Simulation summary

With r²SCAN, we obtain for Li₂MnF₄ (space group P1) a unit cell volume (Z = 4) of 301.8 Å³.
With PET-OMAD-S (machine-learned potential), we obtain for TaNbTiN₃ (space group Amm2) a volume of the unit cell of 123.3 Å³, a number of formula units Z of 2 and a volume per atom of 10.27 Å³.
With r²SCAN, we obtain for Cr₂PtCu (space group P4/mmm) a unit cell volume (4 atoms) of 54.88 Å³.
With MACE-MPA-0 (machine-learned potential), we obtain for beryllium phosphide (space group Ia3̄) a unit cell volume (80 atoms) of 1054 Å³ and a volume per atom of 13.17 Å³.
With MACE-MPA-0 (machine-learned potential), we obtain for Hf₃RuRh₂ (space group P4/mmm) a unit cell volume (6 atoms) of 104.2 Å³ and a volume per atom of 17.36 Å³.
Calculations on Sr₂HfTiO₆ (space group P4/mmm) with r²SCAN yield a unit-cell volume of 129.1 Å³ and a number of formula units Z of 1.
With r²SCAN, we obtain for TiTa2C2 (space group C2/c) a volume of the conventional unit cell (20 atoms) of 253.4 Å³ and a volume per atom of 12.67 Å³.
Calculations on Ta₅Pt (space group Cmmm) with r²SCAN yield a unit cell volume of 208.6 Å³ and a number of formula units Z of 2.
With r²SCAN, we obtain for Ba₉Hf₇O₂₁ (space group P4/mmm) a cell volume of 594.2 Å³, a number of atoms in the cell of 37 and a volume per atom of 16.06 Å³.
Calculations on G-phase MnAl₁₂ with r²SCAN yield a unit-cell volume of 414.7 Å³ and a number of atoms in the cell of 26.
Calculations on SrCa3S4 (space group P4/mmm) with PET-OMat-S (machine-learned potential) yield a unit cell volume (8 atoms) of 196.6 Å³.
Calculations on HfTa₂C₃ (space group Immm) with GGA-PBEsol yield a unit cell volume (Z = 2) of 135.8 Å³.
Calculations on Zr₃Cu₃PdSi₂ (space group P6̄2m) with GGA-PBEsol yield a volume of the unit cell of 140.8 Å³ and a number of formula units Z of 1.
Calculations on K₃Rh₉In₃Sn₈ (space group Pmm2) with r2SCAN+rVV10 yield a unit cell volume of 541.0 Å³, a number of formula units Z of 1 and a volume per atom of 23.52 Å³.
With r²SCAN, we obtain for CsInO₂ (space group R3̄m) a unit cell volume (hexagonal axes) of 203.9 Å³ and a number of formula units Z of 3.
Calculations on CoCu₃Ti₃Al (space group C222) with GGA-PBEsol yield a unit cell volume (Z = 2) of 214.2 Å³.